Simulation summary

r2SCAN with spin–orbit coupling gives triclinic GaLaBa2Te5 [No. 2] a bandgap (r2SCAN, SOC included) of 1.22 eV.
r2SCAN+rVV10 gives Cs4AgAuI2 [P2/m] a Cs 5p orbital occupancy per atom of 6.0, an occupied Cs 5p band centre relative to the VBM of -8.65 eV, an Ag 4d orbital occupancy per atom of 10, an occupied Ag 4d band centre relative to the VBM of -2.84 eV, an Au 5d orbital occupancy per atom of 10 and an occupied Au 5d band centre relative to the VBM of -2.30 eV.
DFT (r2SCAN) predicts that cubic Zn3MgS4 [No. 215] (remark: signs depend on the cell's orientation) has a piezo coefficient d14 of 4.2 pC/N.
r2SCAN with spin–orbit coupling gives holes in C20H12FeN8Pt [P-1] a peak τ-scaled power factor σS²/τ at room temperature of 7.8 ×10¹⁰ W/(m K² s), a peak τ-scaled power factor σS²/τ at 600 K of 15 ×10¹⁰ W/(m K² s) and a peak τ-scaled power factor σS²/τ at 900 K of 16 ×10¹⁰ W/(m K² s).
r2SCAN+rVV10 gives monoclinic SnCrSe4 [No. 12] a B_0 of 41 GPa.
DFT (r2SCAN) gives orthorhombic AgNd4LiO8 [No. 65] a m_h* along c of 1.8 m_e, a hole effective mass along [100] of 1.8 m_e and a m_h* along b of 4.0 m_e.
DFT (r2SCAN) predicts that tetragonal CuPd2V [No. 139] has a net spin moment of 0.00 μB/atom.
r2SCAN+U predicts that monoclinic Ba2CuP2O8 [No. 12] has a main component V_zz of the EFG tensor at Ba of -5.58 ×10²¹ V/m², a barium electric field gradient (EFG) asymmetry parameter of 0.47, a modulus of the barium nuclear quadrupole coupling e²Qq/h of 31.8 MHz, a highest pure quadrupole resonance frequency of barium of 16.5 MHz, a main component V_zz of the EFG tensor at Cu of -8.80 ×10²¹ V/m² and a copper electric field gradient (EFG) asymmetry parameter of 0.06.
r2SCAN+D3(BJ) gives ZrO2 [P42/nmc] (+1.5% shear strain between [100] and [001]) a lowest optical phonon frequency at Γ (imaginary shown as negative) of 115.0 cm^-1, a mean clamped-ion dielectric constant of 5.084 and a static refractive index n(0) averaged over directions of 2.255. Experimentally, ZrO2 (tetragonal, P42/nmc) has a refractive index of 2.05 (film, visible region, approximate). Experimentally, unstrained ZrO2 (tetragonal, P42/nmc) has an electronic permittivity of 4.9 (average over directions).
DFT (r2SCAN) predicts that SiGe3 [R3m] has a lattice parameter a of 3.966 Å, a c-axis length of 38.85 Å, a volumetric mass density of 4.630 g/cm^3, an average nearest-neighbour interatomic distance of 2.418 Å, a d_min(Ge–first shell) of 2.398 Å and a largest Ge–ligand distance in the first coordination shell of 2.459 Å.
mBEEF gives C54 titanium disilicide [No. 70] ((100) in-plane biaxial strain of -1.6%) a calculated band gap E_g of 0.00 eV. When unstrained TiSi2 (face-centred orthorhombic, Fddd) is measured, the band gap is 0 eV (a metal, no gap).
DFT (PBEsol) gives a neutral oxygen interstitial defect (O_i) in monoclinic AgS2 [No. 13] (24-atom cell, S-rich growth conditions) an energy of formation of -0.74 eV.
r2SCAN+rVV10 gives Fm-3m NaI(100) with a Fddd Sc2Se3(001) overlayer, fit 2 a work of separation per unit area of 0.341 J m-2, a minimum interfacial distance of 2.86 Å and a dipole-induced potential shift at the interface of 0.992 eV.
r2SCAN+D3(BJ)-ATM+SOC predicts that tetragonal CuZr2Hf [No. 123] (remark: doubtful: it includes the strain energy of another functional's geometry) has an E_form of -0.09 eV/atom.
DFT (r2SCAN) predicts that KSrVO4 [P212121] (at 600 K) has a median velocity of the phonons responsible for heat conduction of 2.7 km/s.
DFT (r2SCAN) predicts that tetragonal Pt14MnW [No. 123] has a N(E_F) with SOC of 0.95 per eV per atom and a cohesion energy calculated with SO coupling of 5.40 eV/atom.